Computed values

compound; measured; theory; Hill-averaged shear modulus GH [GPa]; Young's modulus (Voigt–Reuss–Hill average) [GPa]; elastic stiffness c11 [GPa]; elastic stiffness c12 [GPa]; elastic stiffness c44 [GPa]
hawleyite (CdS); "CdS (P63mc): Young's modulus 45 GPa; CdS (hexagonal, P63mc): shear modulus 15 GPa (polycrystal, 293 K)"; PBEsol; 17.50; 47.95; 74.33; 55.07; 26.08